When SrCa2PbTe3Se (Pm) is calculated with AM05, the volume of the conventional unit cell is 257.0 Å³ and the number of formula units Z is 1.
When VW3Ge2Si6 (C2/m) is calculated with DFT-r2SCAN, the volume of the conventional unit cell (24 atoms) is 327.4 Å³.